First-principles data

* Au5Ta (space group P4/mmm): DFT (PBEsol) average DOS within approximately ±0.2 eV of the Fermi level 0.453 states/eV per atom, direction-averaged Drude plasma frequency 6.068 eV, intraband plasma energy for polarisation parallel to the basal plane 6.557 eV, intraband plasma energy for polarisation parallel to the c axis 4.947 eV, direction-averaged resistivity scaling figure of merit (ρ0λ) 10.25 10⁻¹⁶ Ω m², ab-plane ρ × λ 8.731 10⁻¹⁶ Ω m²
* MoNbO4 (space group I-4m2): HSE06 hybrid DFT average DOS within approximately ±0.2 eV of the Fermi level 0.205 states/eV per atom
* In5N2Sb3 (space group Imm2): AM05 average DOS within approximately ±0.2 eV of the Fermi level 0.140 states/eV per atom
* Ti6CSb2 (space group Fm-3m), (101) surface, 9.6 Å film: HISS average DOS within approximately ±0.2 eV of the Fermi level 0.672 states/eV per atom
* TiV2Si6 (space group C222), (001) surface, 12.8 Å film: r²SCAN+D3(BJ)-ATM average DOS within approximately ±0.2 eV of the Fermi level 0.553 states/eV per atom
* PtTiS2Se2 (space group P-3m1), under 4.5 GPa: DFT-LDA average DOS within approximately ±0.2 eV of the Fermi level 0.246 states/eV per atom
* AgCuIn (space group I4mm), -4.5% biaxial strain in the (100) plane: optB88-vdW average DOS within approximately ±0.2 eV of the Fermi level 0.301 states/eV per atom, mean magnitude of the group velocity on the Fermi surface 11.30 10⁵ m/s, energy difference ΔE with respect to the unstrained lattice 8.516 meV atom⁻¹, half-trace of the in-plane stress tensor (compression negative) -1.373 GPa
* HfZr2N (space group P6_3/mmc): MS-PBEl average DOS within approximately ±0.2 eV of the Fermi level 0.900 states/eV per atom
* CuAgTa (space group P4/nmm): DFT (PBEsol) average DOS within approximately ±0.2 eV of the Fermi level 0.435 states/eV per atom
* Al2CuPtRu2 (space group Cmmm): DFT-LDA average DOS within approximately ±0.2 eV of the Fermi level 0.887 states/eV per atom
* 1T-SiTe2 (space group P-3m1): HSEsol+SOC (remark: doubtful) average DOS within approximately ±0.2 eV of the Fermi level 0.282 states/eV per atom, mean magnitude of the group velocity on the Fermi surface 5.560 10⁵ m/s
* AuGe4BiSb4 (space group P2), under 3 GPa: r2SCAN meta-GGA average DOS within approximately ±0.2 eV of the Fermi level 0.432 states/eV per atom
* A15 Fe (space group Pm-3n), (001) surface, 5.0 Å film: DFT (PBEsol) average DOS within approximately ±0.2 eV of the Fermi level 1.071 states/eV per atom, degree of spin polarisation around EF -15.76 %, largest on-site spin moment 2.896 μ_B
* RuGe2 (space group C2/m), under 5 GPa: WC average DOS within approximately ±0.2 eV of the Fermi level 0.220 states/eV per atom
* WAs2 (space group Cmc2_1): rSCAN average DOS within approximately ±0.2 eV of the Fermi level 0.180 states/eV per atom
* Ti2Zr2C3 (space group C2/m), shear strain of +4.5% between the [001] and [010] directions: SCAN+rVV10 average DOS within approximately ±0.2 eV of the Fermi level 0.391 states/eV per atom
* VTiN2 (space group R-3m), biaxially strained by -2.25% in the (0001) plane: DFT-LDA average DOS within approximately ±0.2 eV of the Fermi level 0.600 states/eV per atom
* Al3Ta2 (space group C2/m), at the lattice parameters of V2Al3: HSE06 hybrid DFT average DOS within approximately ±0.2 eV of the Fermi level 0.278 states/eV per atom
* Sr2Al3Ge (space group R-3m): PBEsol+D3(BJ)+SOC average DOS within approximately ±0.2 eV of the Fermi level 0.440 states/eV per atom
* Sc3Se (space group Cmcm), (001) slab, 12.7 Å slab: DFT-LDA average DOS within approximately ±0.2 eV of the Fermi level 1.239 states/eV per atom
* ordered Ta2W0.5Mo0.5 (space group P4/mmm): WC average DOS within approximately ±0.2 eV of the Fermi level 0.967 states/eV per atom
* SnPd2Cu (space group Fm-3m), at the lattice parameters of HfPd2Sn: PBEsol+D3(BJ)-ATM average DOS within approximately ±0.2 eV of the Fermi level 0.437 states/eV per atom, mean magnitude of the group velocity on the Fermi surface 8.238 10⁵ m/s
* alpha-Sn, uniaxial strain ε = -2% along [110]: WC average DOS within approximately ±0.2 eV of the Fermi level 0.082 states/eV per atom
* Pt3Co3MoTi (space group P-4m2): vdW-DF2 average DOS within approximately ±0.2 eV of the Fermi level 0.908 states/eV per atom, degree of spin polarisation around EF -41.24 %, largest on-site spin moment 1.340 μ_B